DFT results

1. aluminium nitride (AlN), complex formed by a Si substitutional on Al and a Zr substitutional on Al (Si_Al–Zr_Al): HSE (remark: the host may rearrange around Si_Al–Zr_Al(-2)) magnetic moment (q = -2) 0 μB